Computed values

With r2SCAN with independent particles and r2SCAN's gap, we obtain for Ca4N2S (Fd-3m) (gap: own, wavelength: 589, thickness: 500) a spread of the onset of absorption between polarisations of 0.00 eV, an absorption coefficient at 589 nm of 0.00 per μm, a limiting solar efficiency of a film 500 nm thick of 5.7 % and an electronic permittivity by independent particles of 4.78.
With r2SCAN+rVV10 with independent particles and HSE06's gap, we obtain for magnesium metaniobate (Pbcn) (gap: HSE06, wavelength: 589, thickness: 500) a spread of the onset of absorption between polarisations of 0.03 eV, an absorption coefficient at 589 nm of 0.00 per μm, an electronic permittivity by independent particles of 4.62 and a Abbe number of 29.6.
With r2SCAN+U with independent particles and HSE06's gap, we obtain for o-yttrium manganate (gap: HSE06, wavelength: 589, thickness: 500) a spread of the onset of absorption between polarisations of 0.29 eV, an absorption coefficient at 589 nm of 0.02 per μm, a limiting solar efficiency of a film 500 nm thick of 6.7 % and an electronic permittivity by independent particles of 4.97.